Computed values

formula & symmetry & measured & theory & remark & result \\
\hline
LaInWO₆ & P3̄1c, No. 163 & - & r2SCAN & - & calculated Eg^dir 3.21 eV; calculated fundamental gap including spin–orbit effects 3.09 eV \\
Tl₂O & R3̄m, No. 166 & - & vdW-DF3-opt2 & - & calculated Eg^dir 0.56 eV \\
YAuOSe & Cmme, No. 67 & - & HSE06 & - & calculated Eg^dir 1.28 eV; calculated fundamental gap including spin–orbit effects 1.03 eV; calculated direct gap Eg,dir with spin-orbit coupling included 1.03 eV \\
B₄C & Cm, No. 8 & B4C (icosahedral, R-3m): band gap 2.0 eV & r2SCAN & - & calculated Eg^dir 3.50 eV \\
GaPSeS₃ & P1, No. 1 & - & HSE06 & - & calculated Eg^dir 3.49 eV; calculated fundamental gap including spin–orbit effects 3.13 eV \\
CaMgS₂ & P4/mmm, No. 123 & - & HSE06 & - & calculated Eg^dir 3.27 eV; calculated fundamental gap including spin–orbit effects 3.12 eV \\
Ca₂Fe₂O₅ & Pbam, No. 55 & - & r2SCAN+U & - & calculated Eg^dir 2.73 eV \\
NiRh2O4 & I41/amd & - & r2SCAN & - & calculated Eg^dir 0.63 eV \\
cubic KCaCl₃ & - & - & HSE06 & - & calculated Eg^dir 6.44 eV; calculated fundamental gap including spin–orbit effects 6.12 eV \\
Ca(VO)₂(PO₄)₂·4H₂O & P1, No. 1 & - & HSE06 & - & calculated Eg^dir 3.90 eV \\
MgRh₂IrO₆ & R3, No. 146 & - & HSE06 & - & calculated Eg^dir 1.81 eV \\
Cs₂MoIO₄F₅ & Cmc2₁, No. 36 & - & r2SCAN & - & calculated Eg^dir 3.77 eV; calculated fundamental gap including spin–orbit effects 3.74 eV \\
CdGeSe₃ & C222, No. 21 & - & HSE06 & - & calculated Eg^dir 1.89 eV \\
K4Cd2SnGe & Amm2 & - & r2SCAN & - & calculated Eg^dir 0.52 eV; calculated fundamental gap including spin–orbit effects 0.20 eV \\
Zn(N₃)₂ & P2₁/c, No. 14 & - & HSE06 & - & calculated Eg^dir 5.29 eV; calculated fundamental gap including spin–orbit effects 4.91 eV \\
USnSe₃ & P2₁/m, No. 11 & - & r2SCAN+rVV10 & - & calculated Eg^dir 0.25 eV \\
Ce₂WN₄ & I4/mmm, No. 139 & - & HSE06 & - & calculated Eg^dir 0.20 eV \\
Tl3InSn3O12 & P-1 & - & HSE06 & - & calculated Eg^dir 1.56 eV \\
Bi₃ScS₆ & R3̄, No. 148 & - & HSE06 & - & calculated Eg^dir 2.36 eV \\
Cs4ZnGe2O7 & P-1 & - & HSE06 & - & calculated Eg^dir 4.17 eV; calculated fundamental gap including spin–orbit effects 4.02 eV \\
C₁₁H₁₄ClN₃O & P2₁, No. 4 & - & r2SCAN+rVV10 & - & calculated Eg^dir 3.43 eV \\
PmHoO₂Te & P2₁/m, No. 11 & - & HSE06 & 4f levels left out & calculated Eg^dir 3.08 eV; calculated fundamental gap including spin–orbit effects 2.38 eV; calculated direct gap Eg,dir with spin-orbit coupling included 2.99 eV \\
Rb₃P₆N₁₁ & P4₁32, No. 213 & - & r2SCAN & - & calculated Eg^dir 4.50 eV \\
CaBiO(PO₄) & P1̄, No. 2 & - & GW (G₀W₀@r2SCAN) & - & calculated Eg^dir 5.90 eV; spectral weight of the quasiparticle peak at the VBM 0.80; renormalisation factor Z at the conduction-band minimum 0.84; calculated fundamental gap including spin–orbit effects 5.43 eV; calculated direct gap Eg,dir with spin-orbit coupling included 5.47 eV \\
orthorhombic CaZrO₃ & - & - & r2SCAN0 & - & calculated Eg^dir 6.85 eV \\
CaCF & C2/m, No. 12 & - & HSE06 & - & calculated Eg^dir 4.68 eV; calculated fundamental gap including spin–orbit effects 4.47 eV \\
K₃YPu₂Te₆ & C2/m, No. 12 & - & HSE06 & - & calculated Eg^dir 2.17 eV \\
USe₂Br₂ & P1̄, No. 2 & - & HSE06 & - & calculated Eg^dir 2.31 eV \\
SrFe₂F₆ & C2/m, No. 12 & - & HSE06 & - & calculated Eg^dir 3.62 eV \\
Tl₄PaS₄ & C2/m, No. 12 & - & HSE06 & - & calculated Eg^dir 1.59 eV \\
Au2CmBr5 & P-1 & - & r2SCAN+rVV10 & - & calculated Eg^dir 1.65 eV \\
BaPb₂Se₃ & Immm, No. 71 & - & HSE06 & - & calculated Eg^dir 2.05 eV; calculated fundamental gap including spin–orbit effects 1.24 eV; calculated direct gap Eg,dir with spin-orbit coupling included 1.24 eV \\